Calculated properties

Calculations on K2ZnSi2O6 (C2221) (at 600 K) with r²SCAN yield a lattice thermal conductivity within one 100 nm grain (a) of 0.81 W/(m K), a lattice thermal conductivity within one 100 nm grain (b) of 0.88 W/(m K) and a lattice thermal conductivity within one 100 nm grain (c) of 1.4 W/(m K). With r²SCAN, we obtain for La₁₅GdO₂₄ (C2) (at 300 K) a lattice thermal conductivity within one 100 nm grain (a) of 3.3 W/(m K), a lattice thermal conductivity within one 100 nm grain (b) of 3.5 W/(m K) and a lattice thermal conductivity within one 100 nm grain (c) of 3.4 W/(m K). Calculations on GdCuO₃ (Pnma) (at 600 K) with r²SCAN yield a lattice thermal conductivity within one 100 nm grain (a) of 2.2 W/(m K), a lattice thermal conductivity within one 100 nm grain (b) of 5.2 W/(m K) and a lattice thermal conductivity within one 100 nm grain (c) of 2.9 W/(m K). Calculations on Ba₃CaPdO₆ (R3̄c) (at 300 K) with r²SCAN yield a lattice thermal conductivity within one 100 nm grain (a) of 2.8 W/(m K), a lattice thermal conductivity within one 100 nm grain (b) of 2.8 W/(m K) and a lattice thermal conductivity within one 100 nm grain (c) of 5.1 W/(m K). With r2SCAN+U, we obtain for Rb2CoF4 (I4/mmm) (at 300 K) a lattice thermal conductivity within one 100 nm grain (a) of 2.1 W/(m K), a lattice thermal conductivity within one 100 nm grain (b) of 2.1 W/(m K) and a lattice thermal conductivity within one 100 nm grain (c) of 1.1 W/(m K). With r²SCAN, we obtain for cotunnite-type calcium dihydride (Pnma) (at 600 K) a lattice thermal conductivity within one 100 nm grain (a) of 4.2 W/(m K), a lattice thermal conductivity within one 100 nm grain (b) of 4.7 W/(m K) and a lattice thermal conductivity within one 100 nm grain (c) of 4.2 W/(m K). With r2SCAN+rVV10, we obtain for BaSrZnP2 (Cmc21) (at 300 K) a lattice thermal conductivity within one 100 nm grain (a) of 1.7 W/(m K), a lattice thermal conductivity within one 100 nm grain (b) of 0.83 W/(m K) and a lattice thermal conductivity within one 100 nm grain (c) of 1.2 W/(m K). With r²SCAN, we obtain for caesium hexatantalate (I4/m) (at 600 K) a lattice thermal conductivity within one 100 nm grain (a) of 0.38 W/(m K), a lattice thermal conductivity within one 100 nm grain (b) of 0.38 W/(m K) and a lattice thermal conductivity within one 100 nm grain (c) of 0.42 W/(m K). Calculations on SrAl2Te4 (I422) (at 300 K) with r2SCAN+rVV10 yield a lattice thermal conductivity within one 100 nm grain (a) of 0.82 W/(m K), a lattice thermal conductivity within one 100 nm grain (b) of 0.82 W/(m K) and a lattice thermal conductivity within one 100 nm grain (c) of 2.4 W/(m K). With r2SCAN+U, we obtain for ilmenite-type MgMnO₃ (at 600 K) a lattice thermal conductivity within one 100 nm grain (a) of 7.8 W/(m K), a lattice thermal conductivity within one 100 nm grain (b) of 7.8 W/(m K) and a lattice thermal conductivity within one 100 nm grain (c) of 5.5 W/(m K). With r2SCAN+rVV10, we obtain for Bi₃Se₄Br (C2/m) (at 600 K) a lattice thermal conductivity within one 100 nm grain (a) of 0.29 W/(m K), a lattice thermal conductivity within one 100 nm grain (b) of 0.69 W/(m K) and a lattice thermal conductivity within one 100 nm grain (c) of 0.35 W/(m K). Calculations on Hf2Pd2GaSb (I-42d) (at 600 K) with r²SCAN yield a lattice thermal conductivity within one 100 nm grain (a) of 3.2 W/(m K), a lattice thermal conductivity within one 100 nm grain (b) of 3.2 W/(m K) and a lattice thermal conductivity within one 100 nm grain (c) of 3.0 W/(m K). With r²SCAN, we obtain for PdP2O7 (P21/c) (at 600 K) a lattice thermal conductivity within one 100 nm grain (a) of 2.4 W/(m K), a lattice thermal conductivity within one 100 nm grain (b) of 2.3 W/(m K) and a lattice thermal conductivity within one 100 nm grain (c) of 3.1 W/(m K). With r²SCAN, we obtain for SnRuSbO6 (P42nm) (at 300 K) a lattice thermal conductivity within one 100 nm grain (a) of 15 W/(m K), a lattice thermal conductivity within one 100 nm grain (b) of 15 W/(m K) and a lattice thermal conductivity within one 100 nm grain (c) of 18 W/(m K). Calculations on La₃CuSiSe₇ (P6₃) (at 600 K) with r2SCAN+rVV10 yield a lattice thermal conductivity within one 100 nm grain (a) of 0.79 W/(m K), a lattice thermal conductivity within one 100 nm grain (b) of 0.79 W/(m K) and a lattice thermal conductivity within one 100 nm grain (c) of 0.96 W/(m K). With r²SCAN, we obtain for Zn₂OS (I4̄2d) (at 300 K) a lattice thermal conductivity within one 100 nm grain (a) of 8.0 W/(m K), a lattice thermal conductivity within one 100 nm grain (b) of 8.0 W/(m K) and a lattice thermal conductivity within one 100 nm grain (c) of 8.7 W/(m K).